Calculated properties

| Compound | Space group | Method | Imaginary refractive index k of the film at 193 nm | Real part of the film's complex refractive index at 193 nm |
|---|---|---|---|---|
| monoclinic AsTeSe3 | P21/m | r2SCAN+rVV10, with independent particles | 1.31 | 1.11 |
| tetragonal CaCuN | P42/mmc | r2SCAN+rVV10 with the gap of HSE06, with independent particles | 1.55 | 1.46 |